Simulation summary

* NbSiSb (No. 129): rev-vdW-DF2 net moment per formula unit 0.00 μB
* hexagonal neodymium trihydroxide: r2SCAN+rVV10 (remark: 4f moments left out) net moment per formula unit 0.00 μB
* palladium aluminate (PdAl2O4) (No. 10): r2SCAN+rVV10 net moment per formula unit 0.00 μB
* K3CuMnO4 (No. 63): r2SCAN meta-GGA (remark: another spin order may be lower) net moment per formula unit 4.00 μB